DFT (r2SCAN) run on Ag5BeF4 [P4/n] finished: ρ_calc = 6.94 g/cm³, E_compound − E_competing phases = 98 meV atom⁻¹, E_coh = 3.63 eV/atom, DOS at the Fermi level = 0.08 per eV per atom
DFT (PBE) run on trigonal ThIr2P2 [P3_121, No. 152] finished: ρ_calc = 12.03 g/cm³, E_compound − E_competing phases = 145 meV atom⁻¹, E_coh = 6.50 eV/atom, DOS at the Fermi level = 0.48 per eV per atom